Simulation summary

With MEAM (force field), we obtain for Mn<sub>5</sub>Co [Cmmm, no. 65] a volume of the conventional unit cell of 145.3 Å³ and a number of atoms in the cell of 12.

With hybrid DFT (HSE06), we obtain for VP [I4<sub>1</sub>md, no. 109] a volume of the conventional unit cell of 102.2 Å³, a number of formula units Z of 4 and a volume per atom of 12.77 Å³.

Calculations on HfNi2Si2 [I4/mmm] with DFT (LDA) yield a volume of the conventional unit cell of 129.6 Å³ and a number of formula units Z of 2.

Calculations on FeB-type YNi with SevenNet-0 (machine-learned potential) yield a volume of the conventional unit cell (Z = 4) of 161.9 Å³ and a volume per atom of 20.23 Å³.

With r2SCAN+rVV10, we obtain for Rb2MgTe2 [Ibam] a volume of the conventional unit cell (Z = 4) of 805.8 Å³.

Calculations on MoAl<sub>7</sub> [P2/m, no. 10] with DFT (LDA) yield a volume of the conventional unit cell (Z = 1) of 123.2 Å³.

Calculations on La2PtCuAl4 [Amm2] with DFT-PBEsol yield a volume of the conventional unit cell (Z = 2) of 325.4 Å³.

Calculations on IrCu2Al3 [Fmm2] with vdW-DF-C09 yield a volume of the conventional unit cell of 330.7 Å³ and a number of formula units Z of 4.

Calculations on ZnAl<sub>2</sub>Te<sub>4</sub> [Pc, no. 7] with DFT (r2SCAN) yield a volume of the conventional unit cell of 437.4 Å³ and a number of formula units Z of 2.

With r2SCAN+rVV10, we obtain for rock-salt MgS [Fm-3m] a volume of the conventional unit cell of 139.8 Å³ and a number of formula units Z of 4.

Calculations on SrBa2NSb [P4/mmm] with DFT (r2SCAN) yield a volume of the conventional unit cell (5 atoms) of 158.6 Å³.

Calculations on Au<sub>2</sub>CrO<sub>2</sub> [P-3m1, no. 164] with DFT (r2SCAN) yield a volume of the conventional unit cell of 65.39 Å³, a number of formula units Z of 1 and a volume per atom of 13.08 Å³.

Calculations on Sc<sub>2</sub>InGaO<sub>6</sub> [P-3m1, no. 164] with DFT-PBEsol yield a volume of the conventional unit cell of 121.0 Å³, a number of formula units Z of 1 and a volume per atom of 12.10 Å³.

Calculations on KNaVF<sub>6</sub> [F-43m, no. 216] with PET-OMat-S (machine-learned potential) yield a volume of the conventional unit cell of 589.1 Å³, a number of formula units Z of 4 and a volume per atom of 16.36 Å³.

With SevenNet-l3i5 (machine-learned potential), we obtain for PdNiSi<sub>2</sub> [Pmmn, no. 59] (remark: doubtful: it relaxed to a cell whose proportions differ from the given one's by over 8%) a volume of the conventional unit cell (8 atoms) of 104.0 Å³.

Calculations on Mg<sub>2</sub>ZrTiO<sub>6</sub> [P4/mmm, no. 123] with DFT-PBEsol yield a volume of the conventional unit cell (10 atoms) of 123.5 Å³ and a volume per atom of 12.35 Å³.

Calculations on KLi<sub>2</sub>BP<sub>2</sub> [I4/mmm, no. 139] with DFT (r2SCAN) yield a volume of the conventional unit cell (Z = 2) of 244.8 Å³ and a volume per atom of 20.40 Å³.

With r2SCAN+rVV10, we obtain for GeIrTe [P213] a volume of the conventional unit cell of 240.0 Å³ and a number of atoms in the cell of 12.

With DFT (r2SCAN), we obtain for Sr<sub>6</sub>UO<sub>8</sub> [Fm-3m, no. 225] a volume of the conventional unit cell (60 atoms) of 1079 Å³.

With MACE-MPA-0 (machine-learned potential), we obtain for HfZrGe2O8 [C2/m] a volume of the conventional unit cell of 272.9 Å³ and a number of formula units Z of 2.

With r2SCAN+rVV10, we obtain for Li<sub>2</sub>Ru [Ibam, no. 72] a volume of the conventional unit cell (Z = 12) of 658.8 Å³.

With SCAN+rVV10, we obtain for HfGeN<sub>2</sub>O [I4mm, no. 107] a volume of the conventional unit cell of 149.9 Å³ and a number of atoms in the cell of 10.

With DFT-PBE, we obtain for YCu<sub>2</sub> [Imma, no. 74] a volume of the conventional unit cell of 216.6 Å³ and a number of atoms in the cell of 12.

With DFT-PBEsol, we obtain for Zr<sub>2</sub>CrTi<sub>2</sub>Mn [Cmcm, no. 63] a volume of the conventional unit cell of 387.0 Å³, a number of atoms in the cell of 24 and a volume per atom of 16.12 Å³.